1. C6H14O5 in P21: r2SCAN+rVV10 occupation n_2p per C atom 2.7, occupied C 2p band centre relative to the VBM -4.80 eV, occupation n_1s per H atom 0.6, occupied H 1s band centre relative to the VBM -5.09 eV, occupation n_2p per O atom 4.7, occupied O 2p band centre relative to the VBM -3.56 eV
2. L21 PrAg2In: DFT (r2SCAN) occupation n_5d per Pr atom 2.5, praseodymium 5d band centre (filled states only, Fermi level at zero) -2.12 eV, occupation n_4d per Ag atom 9.8, silver 4d band centre (filled states only, Fermi level at zero) -4.94 eV, occupation n_5s per In atom 1.3, indium 5s band centre (filled states only, Fermi level at zero) -5.63 eV